{"formula": "Nd2Ag2InSn", "sg": "P3m1", "xc": "r²SCAN+rVV10", "incompressibility [GPa]": 71}
{"formula": "Rh2Ga2Ge", "sg": "P-3m1", "xc": "DFT-PBEsol", "incompressibility [GPa]": 158}
{"formula": "SbP4O12", "sg": "P-1", "xc": "DFT (r2SCAN)", "incompressibility [GPa]": 34}
{"formula": "HfTeO5", "sg": "C2/c", "xc": "DFT (r2SCAN)", "incompressibility [GPa]": 211}